Computed values

With DFT-r2SCAN, we obtain for orthorhombic UCo2Si2 (space group Fmmm, #69) (+3% biaxial strain in the (001) plane) (remark: doubtful) a strain energy of 22.70 meV/atom and an avg. in-plane stress (+ = tension) of 7.919 GPa.
Calculations on InAl11O17 (space group P63/mmc) (+2% biaxial strain in the (10-10) plane) with r²SCAN+rVV10 yield a strain energy of 8.603 meV/atom and an avg. in-plane stress (+ = tension) of 6.296 GPa.
With rev-vdW-DF2, we obtain for monoclinic gold monosulfide (space group C2/m, #12) (-2.25% biaxial strain in the (100) plane) a strain energy of 5.131 meV/atom and an avg. in-plane stress (+ = tension) of -1.665 GPa.
With DFT-r2SCAN, we obtain for 4H-ZnS (space group P63mc) (+1% uniaxial strain along [0001], other dimensions held) a strain energy of 0.764 meV/atom and a uniaxial stress (tension positive) of 1.461 GPa.
Calculations on trigonal thallous nitrite (space group P3_121, #152) (+2.4% biaxial strain in the (0001) plane) with SG4 yield a strain energy of 1.377 meV/atom and an avg. in-plane stress (+ = tension) of 0.828 GPa.
Calculations on trigonal HfSnS2Se2 (space group P-3m1, #164) (-0.5% biaxial strain in the (0001) plane) with rev-vdW-DF2 yield a strain energy of 0.586 meV/atom and an avg. in-plane stress (+ = tension) of -0.713 GPa.
With DFT-r2SCAN, we obtain for Zr4Mo4Al3Ga (space group Amm2) (+2.4% biaxial strain in the (001) plane, other dimensions held) (remark: doubtful) a strain energy of 22.03 meV/atom.
Calculations on zircon lutetium vanadate (+1.6% biaxial strain in the (001) plane) with DFT-PBEsol yield a strain energy of 5.126 meV/atom and an avg. in-plane stress (+ = tension) of 3.923 GPa.
With PET-OMat-S (machine-learned potential), we obtain for zinc aluminate spinel (-0.5% uniaxial strain along [110]) a strain energy of 0.221 meV/atom and a uniaxial stress (tension positive) of -1.435 GPa.
Calculations on alpha-stannous sulfide (space group Pnma, #62) (-1.2% biaxial strain in the (010) plane) with DFT-r2SCAN yield a strain energy of 0.922 meV/atom and an avg. in-plane stress (+ = tension) of -0.457 GPa.
With DFT-PBEsol, we obtain for baddeleyite-type NbNO (+0.5% biaxial strain in the (010) plane) a strain energy of 0.759 meV/atom and an avg. in-plane stress (+ = tension) of 2.286 GPa.
With DFT-r2SCAN, we obtain for trigonal ScTlSnBr6 (space group P312, #149) (+0.75% uniaxial strain along [1-100]) a strain energy of 0.060 meV/atom and a uniaxial stress (tension positive) of 0.073 GPa.
Calculations on trigonal SrZn2Sb2 (space group P-3m1, #164) (-1.2% uniaxial strain along [1-100]) with DFT-r2SCAN yield a strain energy of 0.795 meV/atom and a uniaxial stress (tension positive) of -0.952 GPa.
With DFT-r2SCAN, we obtain for trigonal YScGaN3 (space group P3m1, #156) (+1.5% uniaxial strain along [1-100], other dimensions held) a strain energy of 2.674 meV/atom and a uniaxial stress (tension positive) of 4.927 GPa.
Calculations on InAl4SbAs4 (space group Imm2) (+0.5% biaxial strain in the (001) plane) with AM05 yield a strain energy of 0.359 meV/atom and an avg. in-plane stress (+ = tension) of 0.464 GPa.
With GFN1-xTB (tight binding), we obtain for trigonal ordered Ga0.5Al0.5As (space group P3m1, #156) (+1.5% biaxial strain in the (0001) plane) a strain energy of 4.143 meV/atom and an avg. in-plane stress (+ = tension) of 1.866 GPa.
Calculations on tetragonal ZrTiAg (space group I4mm, #107) (-1% uniaxial strain along [100]) with EAM (force field) yield a strain energy of 0.379 meV/atom and a uniaxial stress (tension positive) of -0.632 GPa.
Calculations on rhombohedral AuSbO2 (space group R-3m, #166) (-2% biaxial strain in the (0001) plane) with AM05 yield a strain energy of 3.840 meV/atom and an avg. in-plane stress (+ = tension) of -1.724 GPa.
With MEAM (force field), we obtain for hexagonal CSi3 (space group P-6m2, #187) (+0.75% biaxial strain in the (0001) plane) a strain energy of 2.229 meV/atom and an avg. in-plane stress (+ = tension) of 3.125 GPa.
With r²SCAN+rVV10, we obtain for monoclinic AlBN2 (space group Cm, #8) (+1% biaxial strain in the (010) plane, other dimensions held) a strain energy of 2.640 meV/atom and an avg. in-plane stress (+ = tension) of 5.258 GPa.
With rev-vdW-DF2, we obtain for 3R-tungsten(IV) sulfide (+1.5% uniaxial strain along [1-100], other dimensions held) a strain energy of 2.647 meV/atom and a uniaxial stress (tension positive) of 3.478 GPa.
Calculations on monoclinic Cs2CaCd2Se4 (space group C2/m, #12) (-3% biaxial strain in the (010) plane, other dimensions held) with DFT-r2SCAN yield a strain energy of 11.20 meV/atom and an avg. in-plane stress (+ = tension) of -1.983 GPa.